DFT results

DFT (r2SCAN) run on HfRh4Zn2Ge [#123] finished: interband ε2 (0.5 eV) = 18, interband ε2 (0.75 eV) = 45, interband ε2 (1 eV) = 24, interband ε2 (1.25 eV) = 24, interband ε2 (1.5 eV) = 24, interband ε2 (2 eV) = 19
DFT (r2SCAN) run on HfTa5W6 [Immm] finished: interband ε2 (0.5 eV) = 44, interband ε2 (0.75 eV) = 19, interband ε2 (1 eV) = 17, interband ε2 (1.25 eV) = 20, interband ε2 (1.5 eV) = 21, interband ε2 (2 eV) = 13
DFT (r2SCAN) run on Sc3Zn4Ge4 [#12] finished: interband ε2 (0.5 eV) = 56, interband ε2 (0.75 eV) = 43, interband ε2 (1 eV) = 36, interband ε2 (1.25 eV) = 33, interband ε2 (1.5 eV) = 26, interband ε2 (2 eV) = 21
DFT (r2SCAN) run on Y2PdCuGa4 [#38] finished: interband ε2 (3 eV) = 13, interband ε2 (5 eV) = 9.5